Computed values

Formula & Symmetry & Case & Method & Remark & Result \\
\hline
Ta$_{6}$VCr$_{2}$Co$_{3}$ & Immm, No. 71 & - & PBEsol+DMFT & - & electronic specific heat coefficient 46.15 mJ/(mol K²) \\
Cu$_{2}$Pd$_{3}$Te$_{4}$ & R$\bar{3}$m, No. 166 & - & PET-MAD, harmonic, at constant volume, on a structure that the potential relaxed and DFT didn't & - & harmonic heat capacity at 298 K by a learned potential 218.7 J/(mol K) \\
Y$_{4}$CuAl$_{12}$ & Im$\bar{3}$m, No. 229 & - & r2SCAN & - & ΔE$_{hull}$ 32 meV atom⁻¹; atomization energy per atom 4.17 eV/atom; total DOS at the Fermi energy 0.31 per eV per atom; γ$_{band}$ 12.6 mJ/(mol K²); calculated density 3.88 g/cm³ \\
AgPbI$_{3}$ & Cmc2$_{1}$, No. 36 & - & a learned potential, harmonic, on a structure that the potential relaxed and DFT didn't & - & edge ratio ν$_{high}$/ν$_{low}$ of the lowest-lying vibrational band gap predicted by an ML potential (1 for a gapless spectrum) 1; zero-point energy from a machine-learned potential 12.8 meV atom⁻¹; vibrational entropy at 298 K from a machine-learning potential 286.5 J/(mol K) \\
Ta$_{3}$NiAl$_{2}$N & Fd$\bar{3}$m, No. 227 & - & r2SCAN & - & ΔE$_{hull}$ 0.0 meV atom⁻¹; atomization energy per atom 6.57 eV/atom; total DOS at the Fermi energy 0.42 per eV per atom; γ$_{band}$ 6.86 mJ/(mol K²); calculated density 11.7 g/cm³; E$_{form}$ (SOC) -0.791 eV/atom \\
Y$_{2}$ScFe$_{9}$ & R$\bar{3}$m, No. 166 & - & PBEsol+DMFT & - & electronic specific heat coefficient 309.4 mJ/(mol K²) \\
TaCuAl$_{2}$ & P4/mmm, No. 123 & - & PBEsol & - & lowest zone-centre optic mode frequency (negative when imaginary) 128.3 cm^-1; α$_{V}$/3 (300 K) 9.533 ×10⁻⁶ K⁻¹; average Grüneisen parameter at 300 K 1.698; isobaric heat capacity at 300 K 92.04 J/(mol K); S(298.15 K) 112.04 J/(mol K) \\
Cr$_{2}$RuIr$_{9}$ & P4/mmm, No. 123 & - & r2SCAN & - & ΔE$_{hull}$ 5 meV atom⁻¹; atomization energy per atom 6.62 eV/atom; total DOS at the Fermi energy 0.76 per eV per atom; γ$_{band}$ 21.5 mJ/(mol K²); calculated density 19.26 g/cm³; E$_{form}$ (SOC) -0.177 eV/atom \\
Co3Ga & Pm-3m & +1% biaxial strain in the (001) plane & PBEsol+DMFT & - & electronic specific heat coefficient 48.48 mJ/(mol K²) \\
BaCu$_{3}$Si & P4/nmm, No. 129 & - & r2SCAN & - & ΔE$_{hull}$ 97 meV atom⁻¹; atomization energy per atom 3.82 eV/atom; total DOS at the Fermi energy 0.43 per eV per atom; γ$_{band}$ 5.10 mJ/(mol K²); calculated density 6.22 g/cm³ \\
NiAl$_{4}$ & I4/m, No. 87 & -2.4% biaxial strain in the (001) plane & PBEsol+DMFT & - & electronic specific heat coefficient 5.235 mJ/(mol K²) \\
BaAu$_{2}$P & I$\bar{4}$m2, No. 119 & - & r²SCAN+rVV10 & - & ΔE$_{hull}$ 33 meV atom⁻¹; atomization energy per atom 4.10 eV/atom; total DOS at the Fermi energy 0.42 per eV per atom; γ$_{band}$ 4.00 mJ/(mol K²); calculated density 9.63 g/cm³; E$_{form}$ (SOC) -0.752 eV/atom \\
Ag$_{6}$MnBr$_{12}$ & R$\bar{3}$, No. 148 & - & r²SCAN+U+rVV10 & - & ΔE$_{hull}$ 46 meV atom⁻¹; total DOS at the Fermi energy 0.64 per eV per atom; γ$_{band}$ 28.7 mJ/(mol K²); calculated density 5.44 g/cm³ \\
Hf$_{2}$CoAl$_{8}$ & P4/mmm, No. 123 & - & r2SCAN & - & ΔE$_{hull}$ 6 meV atom⁻¹; atomization energy per atom 4.63 eV/atom; total DOS at the Fermi energy 0.29 per eV per atom; γ$_{band}$ 7.6 mJ/(mol K²); calculated density 5.92 g/cm³; E$_{form}$ (SOC) -0.432 eV/atom \\
Y$_{4}$PtSe$_{2}$S & P2/m, No. 10 & - & r2SCAN & - & ΔE$_{hull}$ 24 meV atom⁻¹; atomization energy per atom 5.69 eV/atom; total DOS at the Fermi energy 0.50 per eV per atom; γ$_{band}$ 9.36 mJ/(mol K²); calculated density 6.47 g/cm³; E$_{form}$ (SOC) -1.915 eV/atom \\
Ta3PdPt2 & P4/mmm & - & PBEsol+DMFT & - & electronic specific heat coefficient 9.078 mJ/(mol K²) \\
BaMgSn & P4/nmm, No. 129 & - & r2SCAN & - & ΔE$_{hull}$ 0.0 meV atom⁻¹; atomization energy per atom 3.03 eV/atom; total DOS at the Fermi energy 0.09 per eV per atom; γ$_{band}$ 0.60 mJ/(mol K²); calculated density 4.67 g/cm³; E$_{form}$ (SOC) -0.701 eV/atom \\
NbMnP & P2$_{1}$/m, No. 11 & - & r2SCAN & - & ΔE$_{hull}$ 19 meV atom⁻¹; atomization energy per atom 5.19 eV/atom; total DOS at the Fermi energy 0.45 per eV per atom; γ$_{band}$ 3.21 mJ/(mol K²); calculated density 7.33 g/cm³ \\
Pd$_{3}$Zn$_{8}$ & C2/m, No. 12 & - & r2SCAN & - & ΔE$_{hull}$ 7 meV atom⁻¹; atomization energy per atom 2.58 eV/atom; total DOS at the Fermi energy 0.24 per eV per atom; γ$_{band}$ 6.3 mJ/(mol K²); calculated density 9.14 g/cm³ \\
Sr$_{2}$Rh$_{3}$CuAs$_{4}$ & P$\bar{4}$m2, No. 115 & - & r2SCAN & - & ΔE$_{hull}$ 77 meV atom⁻¹; atomization energy per atom 4.29 eV/atom; total DOS at the Fermi energy 0.54 per eV per atom; γ$_{band}$ 12.7 mJ/(mol K²); calculated density 7.46 g/cm³ \\
Ge$_{0.26}$Se$_{0.74}$ glass & - & - & r²SCAN+rVV10 & a learned potential made the glass & vibrational entropy at 300 K 4.87 k_B per atom; zero-point vibrational energy (ZPVE) 28.2 meV atom⁻¹ \\
Ti$_{0.59}$Al$_{0.29}$Ta$_{0.12}$O$_{1.915}$ glass & - & - & r²SCAN+rVV10 & a learned potential made the glass & vibrational entropy at 300 K 1.96 k_B per atom; zero-point vibrational energy (ZPVE) 79.2 meV atom⁻¹ \\
GaAl$_{4}$P$_{5}$ & I$\bar{4}$m2, No. 119 & - & PET-OMAD-S (machine-learned potential) & - & lowest zone-centre optic mode frequency (negative when imaginary) 83.89 cm^-1; α$_{V}$/3 (300 K) 2.493 ×10⁻⁶ K⁻¹; average Grüneisen parameter at 300 K 0.359; isobaric heat capacity at 300 K 209.8 J/(mol K); S(298.15 K) 234.4 J/(mol K) \\
CoTi$_{2}$O$_{2}$(PO$_{4}$)$_{2}$ & P2$_{1}$/c, No. 14 & - & r²SCAN+U & - & heat capacity C$_{v}$ at 50 K 27 J/(mol K); heat capacity C$_{v}$ at 100 K 90 J/(mol K); heat capacity C$_{v}$ at 200 K 190 J/(mol K); heat capacity C$_{v}$ at 298 K 248 J/(mol K); heat capacity C$_{v}$ at 600 K 326 J/(mol K); heat capacity C$_{v}$ at 1000 K 354 J/(mol K) \\